Formula; Symmetry; System; Functional; Mobility of holes at 900 K by AMSET [cm²/(V s)]; Mobility of holes at 900 K by AMSET along the second-best axis [cm²/(V s)]; Share of polar phonons in the pure crystal's scattering of holes at 900 K [%]; Rate at which polar phonons scatter holes in the pure crystal at 900 K [per ps]; Mobility with 10¹⁹ holes per cm³ at 900 K by AMSET [cm²/(V s)]; Conductivity with 10¹⁹ holes per cm³ at 900 K by AMSET [S/cm]
calcium antimonide; Pnma, #62; temperature: 900, bands: hse06, carriers: holes, doping: 19; AMSET without the carriers' screening of phonons (r2SCAN's bands fitted to HSE06's, with spin-orbit coupling); 1; 1; 86; 503.0; 1; 2